Computed values

When Mo$_{2}$Cr$_{3}$C$_{2}$ (C2/m, #12) (under uniaxial strain of +2.4% in the [100] direction) is calculated with MS-PBEl (remark: doubtful: the average over energy may be far from the value at the Fermi level itself, and can even change the other way), the density of electronic states g(E) within roughly 0.2 eV on either side of the Fermi level is 0.624 states/eV per atom. When Sc3Hf3MnTe2 (P-62m) is calculated with MACE-MPA-0 (machine-learned potential), the compression modulus is 65 GPa.